When CuFeF6 [R-3] is calculated with r2SCAN+U, the shear modulus of elasticity is 42.1 GPa, the tensile modulus is 89.6 GPa, the ν is 0.06, the ρ is 4.07 g/cm3, the incompressibility K is 28.0 GPa and the universal anisotropy index A^U is 3.0.
We ran r2SCAN+rVV10 on a-Si0.93Al0.07O1.09N0.59 (remark: a learned potential made the glass) and found that its mass density is 2.58 g/cm3.
We ran vdW-DF2 on CdPbAs2 [P-4m2] and found that its lowest optical phonon frequency at Γ (imaginary shown as negative) is 31.46 1/cm.
We ran r2SCAN with HSE06 band edges on a zirconium vacancy in Sr7Zr(BO3)6 [R-3] and found that its zero-phonon line for electron capture in charge state -3 is 2.89 eV, its Franck–Condon relaxation energy on electron trapping by the -3 charge state is 1.44 eV, its mean phonon energy ħω for electron capture at q = -3 is 76 meV, its classical activation energy for non-radiative electron capture by a centre of charge -3 is 0.37 eV, its luminescence band maximum for radiative capture of an electron by the defect with charge -3 is 1.45 eV and its luminescence band width at 300 K for capture of an electron by the defect with charge -3 is 0.82 eV.
We ran r2SCAN on the Si 2p XPS peak of Ir4Si5 [P21/m] (reference: silicon, in space group 227) and found that its binding energy E_B (E_F = 0) is 99.74 eV, its BE shift is 0.95 eV, its initial-state shift is 1.03 eV and its final-state contribution to the core-level shift is -0.08 eV.
We ran r2SCAN on Ba2Cu4GeSb3 [P-4m2] and found that its shear modulus of elasticity is 31.4 GPa, its tensile modulus is 81.0 GPa, its ν is 0.29, its ρ is 7.08 g/cm3, its incompressibility K is 64.5 GPa and its universal anisotropy index A^U is 0.13.
When TiRh4Ga3 [P4/mmm] is calculated with r2SCAN, the shear modulus of elasticity is 65.9 GPa, the tensile modulus is 179 GPa, the ν is 0.36, the ρ is 10.1 g/cm3, the incompressibility K is 214 GPa and the universal anisotropy index A^U is 2.1.
When Sr3CaTe4 [Cmmm] is calculated with r2SCAN+rVV10 shifted to the HSE06 gap, the calculated absorption edge offset above E_g is 0.81 eV, the direct absorption edge (α = 10 μm⁻¹) is 3.34 eV, the α_direct at λ = 589 nm is 0.00 per μm and the η_max of an ideal 0.5 μm thick solar cell (direct transitions only) is 2.2 %.